According to r²SCAN, Ti3Cu2Ga in P4/mmm has a shear modulus of elasticity of 62.1 GPa, an elastic modulus of 161 GPa, a transverse contraction ratio of 0.29, a density of 6.41 g/cm3, a bulk modulus of 130 GPa and an A^U of 1.1. According to r²SCAN, Cu2CoTiS4 in I-42m has a density of 4.07 g/cm3, an energy relative to the most stable decomposition products of 49 meV/atom and a cohesive energy of 4.40 eV/atom. According to r²SCAN, the (001) surface plane of orthorhombic RbH$_{2}$PO$_{2}$ (rubidium hypophosphite) in Pnma, No. 62 (top layer 2 H, then Rb, from the bulk band edges) has a surface ionization potential of 5.88 eV. According to r²SCAN, orthorhombic Y$_{6}$MgAl$_{5}$ intermetallic in Cmmm, No. 65 has a superconducting transition temperature for μ* = 0.10 of 0.00 K and a superconducting transition temperature for μ* = 0.16 of 0.00 K.